DFT results

RbK2Na3Br6 [C2/m]
functional: r2SCAN+rVV10
distance to the next valence band: 0.00 eV

SrCaSbI [R3m]
functional: rev-vdW-DF2
density: 4.28 g/cm³
energy above competing phases: 23 meV/atom

V2NiGa [Immm]
functional: r2SCAN
root-mean-square Fermi velocity: 3.25 10⁵ m/s
plasma frequency along a: 3.78 eV
plasma frequency along b: 4.64 eV
plasma frequency along c: 2.51 eV

Co8Ga [I4/mmm], Zn incorporated on the Co sublattice (next to 11 Co and 1 Ga), 6.25% Zn-doped
functional: PBEsol
density of states within about 0.4 eV of the Fermi level: 1.091 states/eV per atom
spin polarisation near the Fermi level: -54.14 %
net spin moment of the cell: 21.24 μB
largest spin moment on one atom: 1.498 μB

Mn2Co3RuSn2 [Fmmm]
functional: AM05
remark: doubtful: it includes the strain energy of another functional's geometry
energy of mixing from MnCo2Sn and MnRu2Sn in the P4/mmm structure: 35.84 meV/atom

Sr4CoRuO8 [Cmmm]
functional: r2SCAN+U shifted to the HSE06 gap
refractive index at 589 nm (along a): 2.28
refractive index at 589 nm (along b): 2.36
refractive index at 589 nm (along c): 2.28

SnSe [P3m1], fixed GeSe cell
functional: LDA
remark: doubtful: it relaxed to a cell whose proportions differ from the given one's by over 8%
lowest optical phonon at the zone centre (negative if imaginary): 84.32 cm⁻¹

ZnSc2S4 [Fd-3m], conduction electrons
functional: r2SCAN with spin–orbit coupling
remark: The undoped crystal's own electrons and holes change the coefficient by 10 μV/K or more up to 10¹⁸ per cm³ at 900 K, and the second set's often at heavier doping and lower temperature too. Those values hang on the gap, and on giving electrons and holes the same relaxation time. r2SCAN usually makes a gap too narrow. HSE06 gives these bands a gap of 1.53 eV
Seebeck coefficient at 600 K (doping 1e+18 per cm³): -438 μV/K
Seebeck coefficient at 600 K (doping 1e+19 per cm³): -246 μV/K
Seebeck coefficient at 600 K (doping 1e+20 per cm³): -92 μV/K

Sr2NiCuAs2 [P-6m2], neutral antisite Cu on the As sublattice (next to 3 Cu), 24-atom host supercell
functional: r2SCAN
mean outward shift of the defect site's first shell of neighbours: 0.054 Å
largest shift of a host atom: 0.054 Å

Zn2SiO5 [Imm2], for T = 600 K
functional: r2SCAN
median free path (heat carriers): 38 nm
median speed (heat carriers): 2.9 km/s
median lifetime (heat carriers): 10 ps

Ga2Sn2O3 [C2/m]
functional: r2SCAN+rVV10
volume: 15 Å³ per atom

ScIn2Se4 [R-3m]
functional: r2SCAN+rVV10
states at the Fermi level per eV per atom of its element (Sc 3d): 1.46
states at the Fermi level per eV per atom of its element (In 5s): 0.46
states at the Fermi level per eV per atom of its element (In 5p): 0.10
states at the Fermi level per eV per atom of its element (Se 4p): 0.21

Tl2ThI2Br4 [C2/m]
functional: r2SCAN+rVV10
mean electron mass: 1.70 electron masses

SrMgSnSe4 [Fdd2]
functional: r2SCAN+rVV10
energy above hull: 4 meV/atom
cohesive energy: 3.86 eV/atom
density: 4.53 g/cm³
formation energy with spin-orbit coupling: -1.287 eV/atom
lab value: SrMgSnSe4 (orthorhombic): density 4.554 g/cm³ (X-ray density)

hcp Tl(0001)/rhombohedral LaSb5O12(10-11) interface
functional: r2SCAN+rVV10
shortest distance across: 2.37 Å
interface dipole: -1.05 eV

CsTlSnO3 [C2/c]
functional: r2SCAN
hole mass (at 3° from c): 0.38 m_e
hole mass (at 3° from the normal to the bc plane): 11 m_e
hole mass (along b): 48 m_e

CsInO2 [R3m]
functional: PET-OMAD-S+D3(BJ) (machine-learned potential)
shear modulus (Hill average): 39.56 GPa
Young's modulus (Hill average): 104.3 GPa
elastic constant C11: 189.2 GPa
elastic constant C12: 74.55 GPa
elastic constant C13: 37.42 GPa
elastic constant C33: 187.3 GPa

Ra2GdNpO6 [Fm-3m]
functional: HSE06
computed least direct gap: 3.07 eV

Hf2N2S [P-3m1], interstitial H atom
functional: DD-RSH-CAM
transition level above valence band (+1/-1): 1.37 eV
transition level below conduction band (+1/-1): 0.52 eV

wurtzite BeS, -1.5% isotropic strain within the (11-20) plane
functional: SevenNet-l3i5+D3(BJ) (machine-learned potential)
lowest optical phonon at the zone centre (negative if imaginary): 145.1 cm⁻¹

Ba2YCu2CoO7 [Pmmm]
functional: r2SCAN+U
energy above hull: 25 meV/atom
density: 6.32 g/cm³

CsPaOBr4 [C2/m]
functional: r2SCAN+rVV10
electrons per atom (filled shells, Cs 5p): 6.0
band centre from the valence band top (filled shells, Cs 5p): -6.59 eV
electrons per atom (filled shells, Pa 6d): 1.8
band centre from the valence band top (filled shells, Pa 6d): -2.58 eV
electrons per atom (filled shells, Pa 5f): 1.5
band centre from the valence band top (filled shells, Pa 5f): -1.66 eV

AgCuZrTe3 [C2/m]
functional: r2SCAN with spin–orbit coupling
remark: The undoped crystal's own electrons and holes change the coefficient by 10 μV/K or more up to 10¹⁸ per cm³ at 300 K, up to 10¹⁹ at 600 K and up to 10²⁰ at 900 K, and the second set's often at heavier doping and lower temperature too. Those values hang on the gap, and on giving electrons and holes the same relaxation time. r2SCAN usually makes a gap too narrow. HSE06 gives these bands a gap of 0.54 eV
undoped Seebeck coefficient (best conducting, 300 K): 38 μV/K
undoped Seebeck coefficient (best conducting, 600 K): -18 μV/K
undoped Seebeck coefficient (best conducting, 900 K): -22 μV/K
undoped Seebeck coefficient (second, 300 K): 200 μV/K
undoped Seebeck coefficient (second, 600 K): 97 μV/K
undoped Seebeck coefficient (second, 900 K): 82 μV/K

Na2CuRhF8 [P-1]
functional: r2SCAN
volume: 13 Å³ per atom